First-principles data

HSE06 with spin–orbit coupling predicts that hole-type charge carriers in tetragonal silver metaborate (AgBO<sub>2</sub>) (I-42d, No. 122) has a peak relaxation-time-normalized power factor at 300 K of 23 ×10¹⁰ W/(m K² s), a peak relaxation-time-normalized power factor at 600 K of 45 ×10¹⁰ W/(m K² s) and a peak relaxation-time-normalized power factor at 900 K of 49 ×10¹⁰ W/(m K² s).